1T-titanium ditelluride (P$\bar{3}$m1) (+0.5% uniaxial strain along [1-100]) was studied in HSE06+D3(BJ), where its lowest optical phonon at the zone centre (negative if imaginary) equals 113.4 cm⁻¹.